Q: What does DFT-r2SCAN give for La3Mg intermetallic (space group I4/mmm)?
A: The energy above hull is 34 meV/atom, the cohesive energy is 3.42 eV/atom, the states at Fermi level is 1.18 per eV per atom, the unenhanced Sommerfeld coefficient is 11.12 mJ/(mol K²) and the density is 5.47 g/cm³.